First-principles data

compound	symmetry	theory	average volume per atom [Å3/atom]
rhombohedral SrSn2P2	R-3m, rhombohedral	r2SCAN+rVV10	26